Calculated properties

compound	space group	method	result
GeSSe	P3m1	MACE-MPA-0+D3(BJ) (machine-learned potential)	volume of the unit cell (Z = 1) 62.96 Å³
In3Ir4Fe	P4/mmm	LDA	unit cell volume (Z = 1) 122.8 Å³
Sb5AlN3As3	P3m1	SevenNet-0 (machine-learned potential)	unit cell volume (12 atoms) 280.1 Å³; volume per atom 23.35 Å³
zirconia (ZrO2)	Pca2_1	r2SCAN+rVV10	conventional cell volume (12 atoms) 135.7 Å³
Zn6Te2S3Se	Pmm2	Stillinger-Weber (force field)	unit cell volume 279.8 Å³; number of formula units Z 1
MgPbS2	Pmc21	r2SCAN	unit cell volume (8 atoms) 223.5 Å³
YZnH	P4/nmm	PBEsol	conventional cell volume 99.90 Å³; number of formula units Z 2
Sn3Ni2La3	Cmcm	PBEsol	unit cell volume 772.2 Å³; number of atoms in the cell 32
Zn3MgS4	Pm-3m	SevenNet-0 (machine-learned potential)	unit cell volume 136.2 Å³; number of formula units Z 1
VCrP8	C2	PBEsol	unit cell volume 297.6 Å³; number of atoms in the cell 20
PtCs2C2	P-3m1	TPSS	volume of the unit cell (Z = 1) 149.1 Å³
BaCo3P4O14	P2_1/c	r2SCAN+U	unit-cell volume 532.0 Å³; number of formula units Z 2
LiBeAs	P4/nmm	rev-vdW-DF2	volume of the unit cell 85.92 Å³; number of formula units Z 2; volume per atom 14.32 Å³
TiTaGe2Si2	Amm2	PET-MAD-S 1.6 (machine-learned potential)	unit-cell volume 180.3 Å³; number of atoms in the cell 12; volume per atom 15.03 Å³
LiZn2Ga	Fm-3m	r2SCAN	unit cell volume (16 atoms) 231.7 Å³
Sc2La2Si2C	I4/mmm	r2SCAN	unit cell volume 320.3 Å³; number of atoms in the cell 14
Ni3Ba2P4	Ibam	PBE	volume of the unit cell (36 atoms) 674.3 Å³; volume per atom 18.73 Å³
Ga6N2As3Sb	Cm	PBE	unit cell volume (Z = 2) 480.1 Å³
ScSbO4	Cmmm	LDA	volume of the unit cell 137.2 Å³; number of formula units Z 2; volume per atom 11.43 Å³
TiGe3C4	P3m1	r2SCAN	cell volume V 98.26 Å³; number of formula units Z 1; volume per atom 12.28 Å³
corundum-type titanium(III) oxide	-	r2SCAN+rVV10	cell volume V (hexagonal axes) 307.5 Å³; number of atoms in the cell 30
spinel cadmium gallate	-	PBE	unit-cell volume (Z = 8) 670.7 Å³; volume per atom 11.98 Å³
Au3LaGe	Cm	PBEsol	unit cell volume 208.9 Å³; number of formula units Z 2
AgLaO	P4/nmm	MS1	unit cell volume (Z = 2) 128.1 Å³
magnesium fluoride (MgF2)	Pnma	r2SCAN+rVV10	cell volume (24 atoms) 268.3 Å³
Cu3K3P2	R-3m	r2SCAN+rVV10	cell volume (hexagonal axes, Z = 3) 541.9 Å³
SnCd3Se4	P4/mmm	PBEsol	unit cell volume 186.2 Å³; number of formula units Z 1; volume per atom 23.28 Å³
clinosafflorite (cobalt diarsenide)	-	PBEsol	unit cell volume (Z = 4) 180.4 Å³
niobium phosphide (NbP)	I4_1md	CHGNet 0.3.0 (machine-learned potential)	cell volume 129.3 Å³; number of atoms in the cell 8
O3-sodium cobalt oxide	-	SevenNet-0 (machine-learned potential)	cell volume (hexagonal axes) 115.0 Å³; number of formula units Z 3; volume per atom 9.587 Å³
gamma-TiAl	P4/mmm	LDA	unit cell volume (2 atoms) 30.59 Å³; volume per atom 15.30 Å³
LiLuOF2	Pca21	r2SCAN	cell volume V (20 atoms) 233.0 Å³